Calculated properties

YNi2 (111) [Fd-3m]/Zn2SiO4 (21-31) [R-3] stack; r2SCAN+rVV10 (remark: this method failed a lab check: work of separation); work of separation: 3.35 J/m²
ErSbO4 in P21/c, no. 14; DFT (r2SCAN); nearest neighbours (Sb–O): 1.94 Å; nearest neighbours (Er–O): 2.19 Å
Zr4SnSb7 in Pm, no. 6; DFT (r2SCAN); field gradient Vzz (Sn): -26.8 ×10²¹ V/m²; field gradient's asymmetry (Sn): 0.02
V8Al3 in C2/m; DFT (r2SCAN); states at the Fermi level per eV per atom of its element (V 3d): 1.01; states at the Fermi level per eV per atom of its element (Al 3p): 0.17